CoAlSi (P21/m, No. 11)
functional: GGA-PBEsol
lowest q = 0 optical phonon frequency ν_opt (minus sign if imaginary): 181.7 cm⁻¹
electron-phonon coupling constant λ: 0.827
conduction-electron mean free path at room temperature: 4.992 nm